First-principles data

Rb3Np2O5F2 (Cmmm)
functional: r2SCAN+U
volume of the conventional unit cell: 879.8 Å³
number of atoms in the cell: 48

Ta2Mn3Fe (Cmcm)
functional: r2SCAN
volume of the conventional unit cell (Z = 4): 325.7 Å³
volume per atom: 13.57 Å³